First-principles data

Crystal, Symmetry, Case, Functional, Remark, Result, experimental value
Cs₂SnF₆ (cesium hexafluorostannate(IV)), P3̄m1, -, r2SCAN meta-GGA, -, highest phonon frequency ω_max 577 cm-1; highest LO phonon frequency at Γ 577 cm-1; arithmetic mean of the phonon frequencies 218 cm-1; Debye temperature from the first moment of the phonon density of states 418 K; maximum phonon gap 171 cm-1; ZPE 40.5 meV/atom, -
La₂MnCdAs₂O₂, P4̄m2, -, r2SCAN meta-GGA, -, E above hull 21 meV/atom; cohesive energy (E_coh) 5.03 eV atom⁻¹; calculated density 6.47 g cm⁻³, -
C₉H₅O₅Re, P1̄, -, r2SCAN+rVV10, -, electron band mass 6.90 m0, -
Fe₄OF₇, Cc, -, r2SCAN+U, -, E above hull 38 meV/atom; calculated density 4.32 g cm⁻³, -
IrS2, Pnma, on the r2SCAN structure, "PBEsol+DMFT at 600 K with a fixed double counting, paramagnetic", -, computed VBM–CBM gap 0.9 eV, "optical gap = 0.9 eV (orthorhombic, polycrystal, p-type)"
Mo7Ag, C2/m, -, r2SCAN+SOC, -, density of states within about 0.4 eV of the Fermi energy 0.664 states/eV per atom, -
Sr₄GeAs₄, P4̄3n, -, r2SCAN+rVV10, -, enthalpy of formation -1.2 eV atom⁻¹, -
La₂Ir₂Ge, C2/c, -, r2SCAN meta-GGA, -, elastic constant C46 3.1 GPa, -
Zn3PCl3, Pm, -, r2SCAN+rVV10 shifted to the HSE06 gap, -, computed E_onset − Eg 0.86 eV; absorption threshold for vertical transitions at α = 10 μm⁻¹ 4.36 eV; α_dir(589 nm) 0.00 per μm; ideal solar cell efficiency for a 0.5 μm thick absorber with direct absorption only 2.5 %, -
V₂O₅ (divanadium pentoxide), Cmcm, molybdenum substitutional on vanadium, r2SCAN+rVV10 with HSE06 band edges, -, "PL FWHM (300 K, hole capture, initial charge 0) 0.41 eV", -
AuPS₂, Pm, under biaxial strain of +1% in the (100) plane, r2SCAN+D4, -, "E_strained − E_unstrained 1.702 meV/atom; average in-plane normal stress (+ tensile, − compressive) 1.214 GPa", -
LaYGaZn, F4̄3m, -, DFT (PBEsol), without LO-TO splitting, highest optical phonon frequency at Γ 144 cm-1, -
ScPd₆Al₅, Cmmm, -, r2SCAN meta-GGA, -, Vzz at the Sc nucleus 0.60 ×10²¹ V/m²; asymmetry parameter of the electric field gradient at Sc 0.85; magnitude of the Sc quadrupole coupling constant 3.21 MHz; highest-frequency Sc NQR line 0.635 MHz, -
TiMoSi₂, Pmn2₁, -, r2SCAN meta-GGA, -, unit cell dimension a 3.942 angstrom; unit cell dimension b 6.045 angstrom; length of lattice vector c 4.835 angstrom; calculated density 5.765 g cm⁻³; average distance from each atom to its closest neighbor 2.508 angstrom, -
Cs₂GaH₃P₄O₁₄, P2₁/c, -, HSE06 hybrid DFT, -, computed VBM–CBM gap 7.1 eV, -
β-triberyllium dinitride(112̄0) slab, -, "Be₃N₂-terminated, with Be₃N₂ beneath", r2SCAN meta-GGA, -, onset of empty surface states below the bulk CB edge 0.29 eV; direction-averaged surface stress (tensile positive) 1.6 N/m, -
Cs₅Bi₂Te₅, C2/m, -, r2SCAN+rVV10, -, computed Eg^SOC 0.00 eV, -
TaMn₄Rh, F4̄3m, -, r2SCAN+rVV10, -, V/N 12 Å³ per atom, -
Rb3U3NpS8, R-3m, -, r2SCAN+rVV10, -, electronic density of states N(EF) with SO coupling 0.49 per eV per atom, -
RbPb₂Br₅, I4/mcm, -, r2SCAN+rVV10 and r2SCAN, -, dimensionless Fröhlich coupling strength for electrons 4.31; binding energy of the electron polaron 67 meV; hole–LO-phonon Fröhlich coupling αh 6.74; average LO phonon energy 15 meV, -
Sr₃InTi₂O₉, P3̄m1, -, r2SCAN meta-GGA, -, "plasma frequency ωp 1.52 eV; RMS Fermi velocity 1.98 ×10⁵ m/s; resistivity–mean free path product (ρλ) 45.0 ×10⁻¹⁶ Ω m²; ħω_p,min 1.37 eV; maximum plasma frequency 1.59 eV; resistivity–mean free path product along the best axis 41.6 ×10⁻¹⁶ Ω m²", -
Lu₄N₂O₃, C2/m, -, DFT (PBEsol), -, V/N 14 Å³ per atom, -
K2Ce2VS6, C2/m, -, r2SCAN+rVV10, -, E above hull 95 meV/atom; cohesive energy (E_coh) 4.86 eV atom⁻¹; calculated density 3.42 g cm⁻³, -
TiSbTe₄, C2/m, -, r2SCAN+rVV10, -, R(450 nm) 49 %; R(550 nm) 43 %; R(633 nm) 41 %; R(650 nm) 42 %, -
Sr2MgMoO6, I4/m, Sr on Mg's site, HSE06 hybrid DFT, -, trap level Et − Ev (+/0) 0.84 eV; trap depth Ec − Et (+/0) 2.71 eV, -
BaPdInSn₂, -, "thin (100)-oriented layer, ~10 Å thick, indexed on the ordered crystal's axes", optPBE-vdW, -, electron work function 3.8 eV, -
EuCuSF, P4/nmm, -, r2SCAN meta-GGA, -, enthalpy of formation -2.3 eV atom⁻¹, -
Fe₂Rh₃Pt₃, Pmmm, -, r2SCAN meta-GGA, -, "resistivity × MFP, worst axis 9.70 ×10⁻¹⁶ Ω m²; spin polarization of the current 28 %", -
CaHgI₄, P2/m, -, r2SCAN+rVV10 shifted to the HSE06 gap, -, n∞ 2.25; ion-clamped dielectric constant 5.08; index of refraction at 589 nm 2.47; long-wavelength birefringence 0.044; birefringence at 589 nm 0.034; absorption threshold for vertical transitions at α = 1 μm⁻¹ 2.40 eV, -
In3AlSb3As, Cm, -, DFT (PBEsol), -, Debye temperature from elastic constants 219.9 K, -
monazite-type strontium selenate, -, strontium interstitial, r2SCAN with HSE06 band edges, further charges may be stable, trap level Et − Ev (2+/0) 3.33 eV; trap depth Ec − Et (2+/0) 2.63 eV, -
Y₂Au₃Ga₄Al, P4̄m2, -, r2SCAN meta-GGA, -, unscreened Drude plasma frequency ħω_p 4.99 eV; minimum unscreened plasma energy over polarizations 4.20 eV; position of the lowest plasmon resonance 13.95 eV; plasmonic quality factor −ε1/ε2 at 633 nm 0.05; absorptance averaged over the solar spectrum in the opaque limit 42 %; luminous transmittance of a 10 nm thick film 24 %, -